DFT results

YbCs₂Cl₄ (I4/mmm, no. 139) (+1.5% (001) biaxial strain) was studied in hybrid DFT (HSE06) (remark: without LO-TO splitting), where its ω_max(Γ) equals 206 cm⁻¹.